Calculated properties

r2SCAN+rVV10 run on Pr2B4O8ICl (P1) finished: G-modulus = 37 GPa, Young's modulus E = 97 GPa
r²SCAN run on La3In5O12 (Ia-3d) finished: G-modulus = 53.3 GPa, Young's modulus E = 141 GPa, Poisson ratio (ν) = 0.32, ρ = 6.58 g/cc, inverse volume compressibility = 131 GPa, universal anisotropy factor A_U = 0.00
r²SCAN run on Ti6In2O (C2/m) finished: G-modulus = 59 GPa, Young's modulus E = 151 GPa
r2SCAN+rVV10 run on C9H10N3O9Sm (P-1) finished: G-modulus = 9.7 GPa, Young's modulus E = 25.7 GPa, Poisson ratio (ν) = 0.32, ρ = 2.35 g/cc, inverse volume compressibility = 20.3 GPa, universal anisotropy factor A_U = 3.1
r²SCAN run on HoCr6Ge6 (Amm2) finished: G-modulus = 81.5 GPa, Young's modulus E = 186 GPa, Poisson ratio (ν) = 0.14, ρ = 7.43 g/cc, inverse volume compressibility = 81.5 GPa, universal anisotropy factor A_U = 0.22
r²SCAN run on Ca6Rh2N (P21/c) finished: G-modulus = 19.2 GPa, Young's modulus E = 49.8 GPa, Poisson ratio (ν) = 0.30, ρ = 3.38 g/cc, inverse volume compressibility = 41.0 GPa, universal anisotropy factor A_U = 0.39
r²SCAN run on Sc5Co4Cu (P4/mmm) finished: G-modulus = 57.7 GPa, Young's modulus E = 145 GPa, Poisson ratio (ν) = 0.25, ρ = 5.50 g/cc, inverse volume compressibility = 98.4 GPa, universal anisotropy factor A_U = 0.02
r²SCAN run on Ca5Ga6 (Cmmm) finished: G-modulus = 18.2 GPa, Young's modulus E = 46.6 GPa, Poisson ratio (ν) = 0.28, ρ = 3.69 g/cc, inverse volume compressibility = 27.1 GPa, universal anisotropy factor A_U = 11